Computed values

According to r2SCAN + SOC, Cs₂PbBr₃Cl (Immm) has a spin splitting ΔEVB of 0.00 meV, a valence-band spin-splitting constant of 0.00 eV Å, a spin splitting ΔCB of 0.00 meV and a conduction-band spin-splitting coefficient α of 0.00 eV Å.